DFT results

## Nb2CH [P3m1]
r²SCAN results
density: 7.40 g/cm³
cohesive energy: 6.27 eV/atom
states at Fermi level: 0.28 per eV per atom